First-principles data

tetragonal barium copper selenide (BaCu2Se2) (space group I4/mmm, #139)
functional: HSE06+SOC
undoped conductivity over relaxation time (a, 600 K): 7.9e-05 ×10¹⁸ per Ω m s
undoped conductivity over relaxation time (a, 900 K): 0.0075 ×10¹⁸ per Ω m s
undoped conductivity over relaxation time (c, 600 K): 4.6e-05 ×10¹⁸ per Ω m s
undoped conductivity over relaxation time (c, 900 K): 0.0025 ×10¹⁸ per Ω m s

monoclinic mercury cadmium selenide (Hg2CdSe3) (space group Cc, #9)
functional: r2SCAN+SOC
remark: The undoped crystal's own electrons and holes change the coefficient by 10 μV/K or more up to 10¹⁹ per cm³ at 300 K, up to 10²⁰ at 600 K and up to 10²⁰ at 900 K, and the second set's often at heavier doping and lower temperature too. Those values, of which some even have their sign reversed, hang on the gap, and on giving electrons and holes the same relaxation time. r2SCAN can close a real gap
undoped conductivity over relaxation time (300 K): 0.58 ×10¹⁸ per Ω m s
undoped conductivity over relaxation time (600 K): 1.5 ×10¹⁸ per Ω m s
undoped conductivity over relaxation time (900 K): 2.8 ×10¹⁸ per Ω m s

Cd5ZnO6 (space group C2/m)
functional: r2SCAN+SOC
remark: The undoped crystal's own electrons and holes change the coefficient by 10 μV/K or more up to 10¹⁹ per cm³ at 300 K, up to 10²⁰ at 600 K and up to 10²⁰ at 900 K, and the second set's often at heavier doping and lower temperature too. Those values, of which some even have their sign reversed, hang on the gap, and on giving electrons and holes the same relaxation time. r2SCAN usually makes a gap too narrow. HSE06 gives these bands a gap of 1.02 eV
undoped conductivity over relaxation time (300 K): 0.096 ×10¹⁸ per Ω m s
undoped conductivity over relaxation time (600 K): 1.5 ×10¹⁸ per Ω m s
undoped conductivity over relaxation time (900 K): 4.3 ×10¹⁸ per Ω m s

orthorhombic strontium erbium copper sulfide (SrErCuS3) (space group Cmcm, #63)
functional: r2SCAN+SOC
undoped conductivity over relaxation time (a, 900 K): 0.00071 ×10¹⁸ per Ω m s
undoped conductivity over relaxation time (b, 900 K): 0.00028 ×10¹⁸ per Ω m s
undoped conductivity over relaxation time (c, 900 K): 0.00029 ×10¹⁸ per Ω m s

triclinic C6H3CsN2O6 (space group P-1, #2)
functional: r2SCAN+SOC
remark: The holes are so heavy that they may hop rather than move in bands, which the calculation assumes
undoped conductivity over relaxation time (best conducting, 900 K): 0.00040 ×10¹⁸ per Ω m s
undoped conductivity over relaxation time (second, 900 K): 0.00019 ×10¹⁸ per Ω m s
undoped conductivity over relaxation time (third, 900 K): 9.7e-05 ×10¹⁸ per Ω m s

Sr5Si3 (space group I4/mcm)
functional: r2SCAN+SOC
remark: The undoped crystal's own electrons and holes change the coefficient by 10 μV/K or more up to 10²¹ per cm³ at 300 K, up to 10²¹ at 600 K and up to 10²¹ at 900 K, and the second set's often at heavier doping and lower temperature too. Those values hang on the overlap, and on giving electrons and holes the same relaxation time. r2SCAN can close a real gap. HSE06 gives these bands no gap
undoped conductivity over relaxation time (300 K): 40 ×10¹⁸ per Ω m s
undoped conductivity over relaxation time (600 K): 41 ×10¹⁸ per Ω m s
undoped conductivity over relaxation time (900 K): 42 ×10¹⁸ per Ω m s

tetragonal copper zinc germanium selenide (Cu2ZnGeSe4) (space group I-4, #82)
functional: r2SCAN+SOC
remark: The undoped crystal's own electrons and holes change the coefficient by 10 μV/K or more up to 10¹⁹ per cm³ at 600 K and up to 10²⁰ at 900 K, and the second set's often at heavier doping and lower temperature too. Those values, of which some even have their sign reversed, hang on the gap, and on giving electrons and holes the same relaxation time. r2SCAN usually makes a gap too narrow. HSE06 gives these bands a gap of 0.99 eV
undoped conductivity over relaxation time (300 K): 0.0047 ×10¹⁸ per Ω m s
undoped conductivity over relaxation time (600 K): 0.20 ×10¹⁸ per Ω m s
undoped conductivity over relaxation time (900 K): 0.94 ×10¹⁸ per Ω m s

rhombohedral lanthanum magnesium antimonide (LaMg3Sb3) (space group R-3, #148)
functional: r2SCAN+SOC
remark: The undoped crystal's own electrons and holes change the coefficient by 10 μV/K or more up to 10¹⁸ per cm³ at 900 K, and the second set's often at heavier doping and lower temperature too. Those values hang on the gap, and on giving electrons and holes the same relaxation time. r2SCAN usually makes a gap too narrow. HSE06 gives these bands a gap of 0.97 eV
undoped conductivity over relaxation time (a, 600 K): 0.0012 ×10¹⁸ per Ω m s
undoped conductivity over relaxation time (a, 900 K): 0.043 ×10¹⁸ per Ω m s
undoped conductivity over relaxation time (c, 600 K): 0.0013 ×10¹⁸ per Ω m s
undoped conductivity over relaxation time (c, 900 K): 0.038 ×10¹⁸ per Ω m s